SmPdTl in P-62m | r2SCAN | superconducting gap Δ neglecting 4f magnetic moments 0.10 meV | λ_L (no 4f moments) 71 nm | SC coherence length (4f electrons treated as nonmagnetic) 570 nm | Sommerfeld constant γ including the electron-phonon factor (1 + λ) 6.6 mJ/(K² mol of formula units) | DOS at E_F summed over both spin channels 0.62 per eV per atom | plasma frequency ω_p 3.4 eV